Simulation summary

r2SCAN run on CoCaN (P42/mmc, tetragonal), (100) face finished: surface energy σ = 1.55 J/m²